{"compound": "Ag2Au9Ge", "space_group": "P4/mmm, tetragonal", "method": "r²SCAN", "N(E_F) [per eV per atom]": 0.34}
{"compound": "Ti2FeCoPt2Al2", "space_group": "P-4m2, tetragonal", "method": "r²SCAN", "N(E_F) [per eV per atom]": 0.36}
{"compound": "LaPt3B", "space_group": "Imma, orthorhombic", "method": "r²SCAN", "N(E_F) [per eV per atom]": 0.57}
{"compound": "FeNi3B2", "space_group": "Fmm2", "method": "r²SCAN", "N(E_F) [per eV per atom]": 0.60}
{"compound": "LaNiRhAl2", "space_group": "P4/nmm, tetragonal", "method": "r²SCAN", "N(E_F) [per eV per atom]": 0.54}
{"compound": "La2YSb3", "space_group": "C2/m", "method": "r2SCAN+rVV10", "N(E_F) [per eV per atom]": 0.091}
{"compound": "Hf3Zr2Ga3", "space_group": "P63/mcm, hexagonal", "method": "r²SCAN", "N(E_F) [per eV per atom]": 0.61}
{"compound": "Y5P4O", "space_group": "I4, tetragonal", "method": "r²SCAN", "N(E_F) [per eV per atom]": 0.19}
{"compound": "LaNi2Ga", "space_group": "Pmma", "method": "r²SCAN", "N(E_F) [per eV per atom]": 0.50}
{"compound": "SrCu2GeP", "space_group": "I4mm, tetragonal", "method": "r²SCAN", "N(E_F) [per eV per atom]": 0.23}
{"compound": "Ca13Ga14", "space_group": "C2/m, monoclinic", "method": "r²SCAN", "N(E_F) [per eV per atom]": 0.40}
{"compound": "Ti5Ir6Cu", "space_group": "Immm, orthorhombic", "method": "r²SCAN", "N(E_F) [per eV per atom]": 0.57}
{"compound": "Ti4C2SbS", "space_group": "P-6m2, hexagonal", "method": "r²SCAN", "N(E_F) [per eV per atom]": 0.43}
{"compound": "Sc12Pd6Bi", "space_group": "Im-3, cubic", "method": "r²SCAN", "N(E_F) [per eV per atom]": 0.51}
{"compound": "V2MnFe", "space_group": "P4/mmm, tetragonal", "method": "r²SCAN", "N(E_F) [per eV per atom]": 0.39}
{"compound": "TiMo2", "space_group": "Fmmm, orthorhombic", "method": "r²SCAN", "N(E_F) [per eV per atom]": 0.96}